{"formula": "AlIn3GeO8", "sg": "Cm", "xc": "DD-r2SCANH", "calculated minimum direct band gap [eV]": 4.301}
{"formula": "ordered Cd0.5Zn0.5S0.25Te0.75", "sg": "R3m", "xc": "HLE17", "calculated minimum direct band gap [eV]": 0.839}
{"formula": "ordered Mg0.4Zn0.6S0.6Te0.4(11-20) surface", "sg": "R3m", "case": "4.1 Å film", "xc": "r2SCAN meta-GGA", "calculated minimum direct band gap [eV]": 3.491}
{"formula": "Ca4N2BrI", "sg": "R-3m", "case": "(11-20) surface, 9.3 Å film", "xc": "HSE06 hybrid DFT", "calculated minimum direct band gap [eV]": 1.914}